According to r2SCAN+rVV10, Tl4SnTe3 (space group I4/mcm) has an elastic tensor component C<sub>11</sub> of 58.5 GPa, an elastic tensor component C<sub>12</sub> of 22.9 GPa, an elastic tensor component C<sub>13</sub> of 23.2 GPa, an elastic tensor component C<sub>33</sub> of 49.0 GPa, an elastic tensor component C<sub>44</sub> of 20.8 GPa and an elastic tensor component C<sub>66</sub> of 18.3 GPa.

At the r2SCAN+U level, cubic CoIn<sub>2</sub>O<sub>4</sub> (space group Fd-3m, cubic) shows a d<sub>NN</sub>(Co–O) of 2.04 Å and a d<sub>NN</sub>(In–O) of 2.18 Å.

According to GW (G₀W₀@r2SCAN), Al2AsP (space group P-4m2) has a calculated electronic band gap of 2.29 eV.

At the r2SCAN+U shifted to the HSE06 gap level, monoclinic Fe<sub>7</sub>Si<sub>4</sub>O<sub>16</sub> (space group P2<sub>1</sub>/c, monoclinic) shows a calculated blueshift of the absorption onset from the bandgap of 0.29 eV, a lowest photon energy with direct absorption coefficient α<sub>dir</sub> ≥ 10 μm⁻¹ of 3.96 eV, a direct contribution to the absorption coefficient at 589 nm of 0.90 per μm and a theoretical maximum power conversion efficiency of a 0.5 μm thick solar cell from direct absorption of 11.3 %.

According to HSE06 hybrid DFT, cubic ScAgCd<sub>2</sub> (space group Fm-3m, cubic) ((111)-plane biaxial strain: +1.6%, cell clamped out of plane) has a lowest zone-center optical phonon frequency (negative if imaginary) of 89.75 cm⁻¹.

According to derived from AMSET without the carriers' screening of phonons (r2SCAN's bands fitted to HSE06's, with spin-orbit coupling), and from the phonons' Boltzmann equation (r2SCAN+rVV10), orthorhombic CsLuZnTe<sub>3</sub> (space group Cmcm, orthorhombic) has a figure of merit zT at 600 K and optimal electron doping, with κ<sub>l</sub> scaled from its 300 K value of 0.5.

According to r2SCAN meta-GGA, tetragonal CuHf<sub>2</sub>Bi<sub>3</sub> (space group P-4m2, tetragonal) has a density of states within about 0.2 eV of the Fermi energy of 0.551 states/eV per atom.

According to r2SCANh, monoclinic GaWN<sub>3</sub> (space group Cc, monoclinic) has an average volume per atom of 16.5 Å^3/atom.